DFT results

Tl3Tb5 (space group No. 193) by r²SCAN (remark: 4f levels left out) -> calculated band gap with spin-orbit coupling 0.00 eV
Cu2LiP2 (space group No. 139) by r²SCAN -> electrons per atom (filled shells, Cu 3d) 9.7, band centre from the Fermi level (filled shells, Cu 3d) -3.71 eV, electrons per atom (filled shells, P 3p) 4.1, band centre from the Fermi level (filled shells, P 3p) -4.53 eV
YAG (yttrium aluminum garnet) (space group No. 230), Cr dopant on an Al site (CrAl), Wyckoff position 16a (0, 0, 0) by HSE06 -> emission width at 300 K (electron capture at charge +1) 0.76 eV
BeHgSe2 (space group No. 122), electron carriers by r²SCAN with spin–orbit coupling -> Seebeck coefficient at 900 K (doping 1e+18 per cm³) -406 μV/K, Seebeck coefficient at 900 K (doping 1e+19 per cm³) -219 μV/K, Seebeck coefficient at 900 K (doping 1e+20 per cm³) -93 μV/K
MnAg2SrS4 (space group No. 121) by r²SCAN with spin–orbit coupling -> spin magnetisation 0.22 T
Fe2Nb2Ta3 (space group No. 139) by r²SCAN -> field gradient Vzz (Nb) 3.37 ×10²¹ V/m², field gradient's asymmetry (Nb) 0.00, quadrupole coupling size (Nb) 26.1 MHz, highest NQR line (Nb) 4.35 MHz, field gradient Vzz (Fe) -2.49 ×10²¹ V/m², field gradient's asymmetry (Fe) 0.00
HfPd6Zn (space group P4/mmm), +0.75% biaxial strain in the (001) plane by GGA-PBEsol -> lowest optical phonon at the zone centre (negative if imaginary) 105.1 cm⁻¹
Ni3Fe7(30-1) (space group No. 12) by r²SCAN -> surface energy 2.31 J/m2
KNaSb2Se4 (space group P2/c) by r²SCAN+rVV10 -> volume 29.2 Å³/atom
PuAcO5H (space group No. 15) by r²SCAN shifted to the HSE06 gap -> calculated onset above band gap 0.14 eV, onset of direct absorption at 10 per μm 2.89 eV, direct absorption at 589 nm 0.00 per μm, efficiency of an ideal solar cell 0.5 μm thick by direct absorption 6.9 %
Mn3Ga2Al (space group Cmmm) by GGA-PBEsol -> magnetic moment 1.18 μB/atom
niningerite (magnesium sulphide), (210)-oriented surface, terminated by a half layer of MgS over MgS by r²SCAN -> outer atoms move out from slab middle (Mg) -0.19 Å, outer atoms move out from slab middle (S) 0.10 Å